DFT results

| compound | symmetry | system | functional | remark | result | experimental value |
|---|---|---|---|---|---|---|
| K2NiF4-type Sr<sub>2</sub>CoO<sub>4</sub> | - | - | r2SCAN meta-GGA | - | shear modulus 68 GPa; elastic modulus (E) 174 GPa | - |
| Ba<sub>3</sub>Pt<sub>3</sub>Sn | Cmcm, orthorhombic | - | r2SCAN meta-GGA | - | real part of the dielectric function at 633 nm 1.7; optical dielectric constant (imaginary part, 633 nm) 14 | - |
| Y<sub>2</sub>Si<sub>2</sub>O<sub>7</sub> | P2<sub>1</sub>/m, monoclinic | positive charge carriers (holes) | HSE06 with spin–orbit coupling | The holes are so heavy that they may hop rather than move in bands, which the calculation assumes | thermoelectric power at 600 K and a carrier density of 1e+18 cm⁻³ 786 uV/K; thermoelectric power at 600 K and a carrier density of 1e+19 cm⁻³ 588 uV/K; thermoelectric power at 600 K and a carrier density of 1e+20 cm⁻³ 390 uV/K; thermoelectric power at 600 K and a carrier density of 1e+21 cm⁻³ 193 uV/K | - |
| K3NaAg2H6 | P-3m1 | - | r2SCAN shifted to the HSE06 gap | - | long-wavelength index of refraction 1.77; ion-clamped dielectric constant 3.14; index of refraction n for 589 nm light 1.85; long-wavelength Δn 0.045; birefringence Δn at 589 nm 0.054; Abbe value 13 | - |
| MgSn2F6 | P21/c | - | r2SCAN meta-GGA | - | energy above the hull (EAH) 27 meV/atom; cohesive energy of the solid 4.36 eV/atom; density 3.73 g/cc; DFT+SOC formation energy -2.849 eV/atom | - |
| V<sub>2</sub>Ru<sub>3</sub>In | P4/mmm, tetragonal | - | r2SCAN meta-GGA | - | Im ε<sub>inter</sub> at ħω = 0.5 eV 36; Im ε<sub>inter</sub> at ħω = 0.75 eV 25; Im ε<sub>inter</sub> at ħω = 1 eV 30; Im ε<sub>inter</sub> at ħω = 1.25 eV 40; Im ε<sub>inter</sub> at ħω = 1.5 eV 44; Im ε<sub>inter</sub> at ħω = 2 eV 38 | - |
| amorphous Si61P25Al14 oxide | - | - | r2SCAN+rVV10 | a learned potential made the glass; the cells have voids | electronic contribution to the dielectric constant 2.18; static dielectric constant ε<sub>0</sub> 4.04 | - |
| Hg<sub>2</sub>AsI<sub>2</sub> | P-1, triclinic | at 4 GPa | M05 | - | calculated band gap 2.39 eV | - |
| Ho3Ga5O12 | Ia-3d | - | r2SCAN meta-GGA | - | shear modulus 92.2 GPa; elastic modulus (E) 237 GPa; Poisson's ratio 0.28; density 7.51 g/cc; modulus of hydrostatic compression 181 GPa; Ranganathan–Ostoja-Starzewski anisotropy index 0.02 | - |
| K3CuC4N4 | R3c | - | DFT (PBEsol) | - | lowest optical phonon frequency at Γ (imaginary shown as negative) 49.10 1/cm; orientationally averaged electronic relative permittivity ε<sub>r</sub>,∞ 2.594; long-wavelength refractive index n<sub>∞</sub> averaged over polarisation directions 1.611; birefringence (n<sub>e</sub> − n<sub>o</sub>) -0.006 | refractive index = 1.5215 (at 589 nm, 298 K) |
| PtSn(NH<sub>3</sub>)<sub>4</sub>Cl<sub>6</sub> | Cmce, orthorhombic | - | r2SCAN+rVV10 | - | energy above the hull (EAH) 33 meV/atom; cohesive energy of the solid 3.42 eV/atom; density 2.99 g/cc; DFT+SOC formation energy -0.724 eV/atom | - |
| Sb2S3 | R-3m | electrons | r2SCAN with spin–orbit coupling | The undoped crystal's own electrons and holes change the coefficient by 10 μV/K or more up to 10¹⁸ per cm³ at 600 K and up to 10¹⁹ at 900 K, and the second set's often at heavier doping and lower temperature too. Those values hang on the gap, and on giving electrons and holes the same relaxation time. r2SCAN usually makes a gap too narrow. HSE06 gives these bands a gap of 0.70 eV | maximum power factor per unit relaxation time (PF/τ) at 300 K 3.7 ×10¹⁰ W/(m K² s); maximum power factor per unit relaxation time (PF/τ) at 600 K 9.3 ×10¹⁰ W/(m K² s); maximum power factor per unit relaxation time (PF/τ) at 900 K 27 ×10¹⁰ W/(m K² s) | - |
| Ba<sub>x</sub>Sr<sub>1−x</sub>HfO<sub>3</sub> (x = 0.5)/Ba<sub>0.5</sub>Pb<sub>0.5</sub>Zr<sub>0.5</sub>Sn<sub>0.5</sub>O<sub>3</sub> heterojunction, strained to Ba<sub>0.5</sub>Sr<sub>0.5</sub>HfO<sub>3</sub> (001) | - | - | a dielectric-dependent hybrid with spin–orbit coupling | - | VBO (Ba<sub>0.5</sub>Sr<sub>0.5</sub>HfO<sub>3</sub> − Ba<sub>0.5</sub>Pb<sub>0.5</sub>Zr<sub>0.5</sub>Sn<sub>0.5</sub>O<sub>3</sub>) -0.646 eV; calculated E<sub>g</sub>(Ba<sub>0.5</sub>Sr<sub>0.5</sub>HfO<sub>3</sub>) 6.000 eV; calculated E<sub>g</sub>(Ba<sub>0.5</sub>Pb<sub>0.5</sub>Zr<sub>0.5</sub>Sn<sub>0.5</sub>O<sub>3</sub>) 4.584 eV | - |
| LaNiRhZn | R3m, rhombohedral | - | r2SCAN meta-GGA | - | V/N 19.2 Å³ per atom | - |
| B2 ScCu | - | - | BLYP | - | formation energy from the elements -0.36 eV/atom | - |
| CaPdTeO<sub>6</sub> | P-31c, trigonal | at 600 K | r2SCAN meta-GGA | - | median MFP of heat-carrying phonons 19 nm; median group velocity v<sub>g</sub> of the heat carriers 2.9 km s⁻¹; τ<sub>median</sub> of heat-conducting phonons 5.6 ps | - |
| amorphous Ge<sub>0.42</sub>S<sub>0.58</sub> | - | - | r2SCAN+rVV10 | a learned potential made the glass | density 3.24 g/cc | - |
| Au<sub>5</sub>Ge<sub>2</sub>Bi<sub>2</sub> | C2/m, monoclinic | - | r2SCAN meta-GGA | - | volume-normalised absorption cross-section of a small spherical particle in water over 400–700 nm 14 μm²/μm³; volume-normalised absorption cross-section of a small spherical particle in water over 700–1350 nm 3.8 μm²/μm³ | - |
| ordered Ba<sub>0.75</sub>Sr<sub>0.25</sub>Si<sub>2</sub>O<sub>2</sub>N<sub>2</sub> | P1, triclinic | - | r2SCAN meta-GGA | - | energy above the hull (EAH) 3 meV/atom; cohesive energy of the solid 6.08 eV/atom; density 4.23 g/cc | - |
| Ba<sub>4</sub>NpHf<sub>3</sub>O<sub>12</sub> | Im-3m, cubic | - | r2SCAN shifted to the HSE06 gap | - | direct absorption onset at α = 10 μm⁻¹ 6.55 eV; α<sub>dir</sub>(589 nm) 0.00 per μm; ideal solar cell efficiency for a 0.5 μm thick absorber with direct absorption only 0.1 % | - |
| V<sub>4</sub>FeNi<sub>15</sub> | P4/mmm, tetragonal | - | r2SCAN meta-GGA | - | EFG V<sub>zz</sub> (Fe) 0.14 ×10²¹ V/m²; electric field gradient asymmetry η at the iron nucleus 0.00 | - |
| ZrZn2 on 3C-SiC(110) | - | - | r2SCAN with HSE06 band edges | this method failed its lab check | E<sub>c</sub> − E<sub>F</sub> at the interface 0.58 eV; E<sub>F</sub> − E<sub>v</sub> at the interface 1.64 eV | - |
| NbIrSi | Pnma | - | HSE06 with spin–orbit coupling | - | undoped electrical conductivity over relaxation time along the a axis at 300 K 62 ×10¹⁸ per Ω m s; undoped electrical conductivity over relaxation time along the a axis at 600 K 61 ×10¹⁸ per Ω m s; undoped electrical conductivity over relaxation time along the a axis at 900 K 60 ×10¹⁸ per Ω m s; undoped electrical conductivity over relaxation time along the b axis at 300 K 76 ×10¹⁸ per Ω m s; undoped electrical conductivity over relaxation time along the b axis at 600 K 79 ×10¹⁸ per Ω m s; undoped electrical conductivity over relaxation time along the b axis at 900 K 84 ×10¹⁸ per Ω m s | - |
| Cr<sub>4</sub>GeTe<sub>8</sub> | F-43m, cubic | - | r2SCAN+rVV10 | - | centre of gravity of the occupied Te 5s states with respect to the Fermi energy -11.19 eV; per-atom electron population of the occupied Te(5p) states 4.4; centre of gravity of the occupied Te 5p states with respect to the Fermi energy -2.75 eV | - |